First-principles data

manganese aluminum germanide (MnAlGe) in Pnma / r²SCAN / lowest optical phonon at the zone centre (negative if imaginary): 125.7 cm⁻¹
YSc7 in Fm-3m / r²SCAN / nearest neighbours (Sc–Sc): 3.34 Å / nearest neighbours (Y–Sc): 3.34 Å
SrBiAuSe3 (strontium bismuth gold selenide) in P2_1/m / r2SCAN+rVV10 / absorption of a small sphere in water (400 to 700 nm): 5.3 μm²/μm³ / absorption of a small sphere in water (700 to 1350 nm): 2.6 μm²/μm³
(100)-oriented Sr7GeN6 surface in Pbcn, top layer Sr, then Sr and N, from the bulk band edges / r²SCAN / surface electron affinity: 0.36 eV
Nb2PS10 in P21212, at 300 K / r2SCAN+rVV10 / median free path (heat carriers): 28 nm / median speed (heat carriers): 1.6 km/s / median lifetime (heat carriers): 17 ps
PuLi2PN in I4/mcm / r²SCAN / formation energy: -1.07 eV/atom
PbMnS2O8 in P4_32_12 / r2SCAN+U and HSE06 / electronic permittivity: 2.99 / ionic permittivity: 9.99 / refractive index: 1.73 / birefringence: 0.013 / reflectance below the gap: 0.071 / electronic polarisability: 15.1 Å³ per formula unit
Li2SrCr2Se5 (lithium strontium chromium selenide) in P2/c / r²SCAN / density: 4.68 g/cm³ / energy above competing phases: 52 meV/atom / cohesive energy: 3.77 eV/atom
SnGe(PO4)2 in C2/m / r²SCAN / shear modulus: 53.9 GPa / Young's modulus: 134 GPa / Poisson ratio: 0.24 / density: 4.31 g/cm³ / hydrostatic bulk modulus: 73.8 GPa / universal anisotropy index: 1.1
SnMg2SiAs4 in I-4 / HSE / electronic permittivity: 8.88 / refractive index: 2.98 / birefringence: 0.094 / reflectance below the gap: 0.247 / electronic polarisability: 34.9 Å³ per formula unit
Na2GdYO4 (sodium gadolinium yttrium oxide) in I-4m2 / r²SCAN / net magnetic moment: 0.00 μB/atom
Y3Fe6Al2 intermetallic in Im-3m / r²SCAN / electrons outside the atoms per formula unit: 0.28
TiW4 in C2/m / r²SCAN / volume: 15.9 Å³/atom
VMoSn3Te10 in Cm / GGA-PBEsol / formation energy: -0.14 eV/atom
BaAg2SiTe3Se in P1, holes / r2SCAN + SOC (remark: The undoped crystal's own electrons and holes change the coefficient by 10 μV/K or more up to 10¹⁹ per cm³ at 600 K and up to 10¹⁹ at 900 K, and the second set's often at heavier doping and lower temperature too. Those values hang on the gap, and on giving electrons and holes the same relaxation time. r2SCAN usually makes a gap too narrow. HSE06 gives these bands a gap of 0.55 eV) / Seebeck coefficient at 600 K (doping 1e+18 per cm³): 98 μV/K / Seebeck coefficient at 600 K (doping 1e+19 per cm³): 230 μV/K / Seebeck coefficient at 600 K (doping 1e+20 per cm³): 96 μV/K
ordered Hf2.5Ti0.5Rh2 in P4/mmm / r²SCAN / elastic constant (C11): 227 GPa / elastic constant (C12): 157 GPa / elastic constant (C13): 118 GPa / elastic constant (C33): 256 GPa / elastic constant (C44): 54.7 GPa / elastic constant (C66): 62.6 GPa